First-principles data

- hexagonal CaLaPd4Ga2 (P-6m2), (11-20) slab, t_film = 8.7 Å: PBEsol density of states within about 0.2 eV of the Fermi level 0.561 states/eV per atom
- trigonal Mo2CoNi2Si4 (P3m1): SCAN density of states within about 0.2 eV of the Fermi level 0.425 states/eV per atom
- hexagonal Hf4AuN2S (P-6m2): BLYP density of states within about 0.2 eV of the Fermi level 0.436 states/eV per atom
- tetragonal Sr2CuCoSi2 (P-4m2): AM05 density of states within about 0.2 eV of the Fermi level 0.708 states/eV per atom, spin polarisation near the Fermi level -5.30 %, largest spin moment on one atom 0.247 μB
- orthorhombic CuRh3Al4 (Pmmm): TPSS density of states within about 0.2 eV of the Fermi level 0.390 states/eV per atom
- tetragonal Ta3Mo4 (I4/mmm): r²SCAN density of states within about 0.2 eV of the Fermi level 0.504 states/eV per atom
- orthorhombic Cu3Ag2Sn (Amm2), +2.4% uniaxial strain parallel to [100]: PBEsol density of states within about 0.2 eV of the Fermi level 0.292 states/eV per atom, energy relative to the unstrained cell 1.796 meV/atom, uniaxial stress, positive in tension 1.362 GPa
- tetragonal TiTaRu4Al2 (P4/mmm): r²SCAN density of states within about 0.2 eV of the Fermi level 0.605 states/eV per atom
- Sc2InTe (R3m): mBEEF density of states within about 0.2 eV of the Fermi level 0.753 states/eV per atom
- trigonal ordered Hf0.5Zr0.5Se1.5Te0.5 (P3m1), -2.25% uniaxial strain parallel to [1-100]: rev-vdW-DF2 density of states within about 0.2 eV of the Fermi level 0.203 states/eV per atom, energy relative to the unstrained cell 3.905 meV/atom, uniaxial stress, positive in tension -2.106 GPa
- tetragonal LaMnFeSn2 (I-4m2): HSE03 (remark: not the ground state) density of states within about 0.2 eV of the Fermi level 0.350 states/eV per atom, spin polarisation near the Fermi level -45.91 %, largest spin moment on one atom 4.305 μB
- cubic CuNiP (F-43m): r²SCAN density of states within about 0.2 eV of the Fermi level 0.549 states/eV per atom, mean Fermi velocity 6.746 10⁵ m/s, Drude plasma energy (mean over directions) 7.400 eV, resistivity times mean free path, ρλ (mean over directions) 6.279 10⁻¹⁶ Ω m²
- rhombohedral Cr2GaN (R3m): HSE06 density of states within about 0.2 eV of the Fermi level 0.291 states/eV per atom, spin polarisation near the Fermi level 15.64 %
- hexagonal Ti2Sn (P63/mmc), (10-10) slab, t_film = 16.3 Å: r2SCAN-L density of states within about 0.2 eV of the Fermi level 0.921 states/eV per atom
- PdCu (R-3m): r²SCAN density of states within about 0.2 eV of the Fermi level 0.443 states/eV per atom, mean Fermi velocity 6.589 10⁵ m/s, energy relative to the CsCl type structure 38.81 meV/atom
- WTi2Mo2C5 (R3m): MS0 density of states within about 0.2 eV of the Fermi level 0.454 states/eV per atom